Calculated properties

Formula & Space group & Case & Method & Remark & Result \\
\hline
Cu2SiS3 & Cmc2_1, no. 36 & self-trapped hole polaron & DFT (r2SCAN) & no self-trapped carrier was found & polaron stabilization energy 0.00 eV \\
Ba3Si2As4 & C2/c & self-trapped hole & r2SCAN+rVV10 & no self-trapped carrier was found & polaron stabilization energy 0.00 eV \\
Sr3SnAs4 & Pnma, no. 62 & small electron polaron & r2SCAN+rVV10 & no self-trapped carrier was found & polaron stabilization energy 0.00 eV \\
ordered Hg0.25Cd0.75Te & I-42m, no. 121 & self-trapped hole polaron & r2SCAN+rVV10 & no self-trapped carrier was found & polaron stabilization energy 0.00 eV \\
ordered CuInTe0.5S1.5 & C2, no. 5 & small electron polaron & DFT (r2SCAN) & no self-trapped carrier was found & polaron stabilization energy 0.00 eV \\
Ca3SiO & Pnma, no. 62 & self-trapped hole polaron & DFT (r2SCAN) & no self-trapped carrier was found & polaron stabilization energy 0.00 eV \\
ordered Ba0.5Ca0.5CO3 & P321, no. 150 & self-trapped hole polaron & DFT (r2SCAN) & - & polaron stabilization energy 0.83 eV; trap level above the valence band edge 1.94 eV; lattice distortion energy 1.11 eV; hopping barrier 0.34 eV \\
YSc3O6 & P2_1/m, no. 11 & small electron polaron & DFT (r2SCAN) & no self-trapped carrier was found & polaron stabilization energy 0.00 eV \\
chalcopyrite MgGeSb2 & - & small electron polaron & r2SCAN+rVV10 & no self-trapped carrier was found & polaron stabilization energy 0.00 eV \\
Ba2TiS4 & P2_1/m, no. 11 & small electron polaron & r2SCAN+rVV10 & - & polaron stabilization energy 0.19 eV; level depth from the CBM (E_CBM − E) 0.56 eV; lattice distortion energy 0.37 eV; hopping barrier 0.03 eV \\
ordered CuIn0.5Al0.5Te2 & I-4, no. 82 & self-trapped hole polaron & r2SCAN+rVV10 & no self-trapped carrier was found & polaron stabilization energy 0.00 eV \\
Cs2PtC2 & P-3m1 & self-trapped electron & DFT (r2SCAN) & no self-trapped carrier was found & polaron stabilization energy 0.00 eV \\
double perovskite Ba2ZnMoO6 & - & self-trapped hole polaron & DFT (r2SCAN) & - & polaron stabilization energy 0.49 eV; trap level above the valence band edge 1.60 eV; lattice distortion energy 1.11 eV; hopping barrier 0.19 eV \\
Pd(IO3)2 & Pbca & self-trapped electron & r2SCAN+rVV10 & - & polaron stabilization energy 0.24 eV; level depth from the CBM (E_CBM − E) 0.79 eV; lattice distortion energy 0.55 eV; hopping barrier 0.13 eV \\
hexagonal perovskite Ba3MgSb2O9 & - & self-trapped hole polaron & DFT (r2SCAN) & - & polaron stabilization energy 0.45 eV; trap level above the valence band edge 1.52 eV; lattice distortion energy 1.07 eV \\
BaZnPF & P4/nmm & self-trapped electron & DFT (r2SCAN) & no self-trapped carrier was found & polaron stabilization energy 0.00 eV \\